formula; space group; functional; result
CdHgTe2; P3m1, trigonal; PBEsol; "unit cell volume 275.1 Å³; number of formula units Z 2"
CoCu4In7; Cmm2, orthorhombic; r²SCAN; "unit cell volume 456.7 Å³; number of atoms in the cell 24; volume per atom 19.03 Å³"
ZnPdPtSi2; C2; PBEsol; unit cell volume (Z = 2) 158.2 Å³
Li9Ge2; C2/m, monoclinic; r²SCAN; "unit cell volume 344.5 Å³; number of formula units Z 2"
NbVW2; P2/m; PET-OMat-S (machine-learned potential); "unit cell volume (Z = 2) 127.9 Å³; volume per atom 15.99 Å³"
VAl2Fe; I4/mmm, tetragonal; SevenNet-0 (machine-learned potential); "unit cell volume 106.1 Å³; number of atoms in the cell 8"
Ir2In3; P-3m1, trigonal; vdW-DF-C09; unit cell volume (5 atoms) 97.79 Å³
HfPd2Al; P4/mmm, tetragonal; LAK; unit cell volume (4 atoms) 66.71 Å³
Ta2W2O11; C2; r²SCAN; unit cell volume (Z = 4) 1145 Å³
BaAl2PbO6; R32, rhombohedral; PET-OMAD-S (machine-learned potential); "unit cell volume (hexagonal axes) 337.1 Å³; number of atoms in the cell 30; volume per atom 11.24 Å³"
Ag4Ti2SeSTe4; Cm, monoclinic; PET-MAD-S 1.6 (machine-learned potential); "unit cell volume (24 atoms) 691.9 Å³; volume per atom 28.83 Å³"
InAlPAs; P3m1, trigonal; PBEsol; "unit cell volume 192.4 Å³; number of formula units Z 2"
CsSiS3; P-1, triclinic; r²SCAN; unit cell volume (10 atoms) 283.9 Å³
Cd3ZnS4; P-43m, cubic; HSEsol; "unit cell volume 185.4 Å³; number of formula units Z 1; volume per atom 23.17 Å³"
VMo2CrN4; P-6m2; PET-OMAD-S (machine-learned potential); unit cell volume (Z = 1) 71.62 Å³
Hf2ZrTi3Al6; C2/m, monoclinic; PBEsol; unit cell volume (Z = 2) 411.3 Å³
BaCuPuSe3; Cmcm, orthorhombic; r2SCAN+rVV10; "unit cell volume (Z = 4) 631.2 Å³; volume per atom 26.30 Å³"
Hf3Nb3N; Fd-3m, cubic; r²SCAN; "unit cell volume 1950 Å³; number of formula units Z 16; volume per atom 17.41 Å³"
Cr2NiRh5; I4/mmm; r²SCAN; "unit cell volume 212.3 Å³; number of formula units Z 2"
LuPb; Cmcm, orthorhombic; PBEsol; "unit cell volume 213.4 Å³; number of atoms in the cell 8"
Li3AuS2; Ibam, orthorhombic; HSE06; "unit cell volume (Z = 4) 410.2 Å³; volume per atom 17.09 Å³"
SrCaHf2O6; P4/mmm, tetragonal; SevenNet-l3i5 (machine-learned potential); "unit cell volume 140.1 Å³; number of atoms in the cell 10; volume per atom 14.01 Å³"
HfAu3; Pmmn, orthorhombic; r²SCAN; "unit cell volume 143.7 Å³; number of formula units Z 2; volume per atom 17.96 Å³"
MgTiIrZn; F-43m, cubic; optB88-vdW; "unit cell volume (Z = 4) 245.3 Å³; volume per atom 15.33 Å³"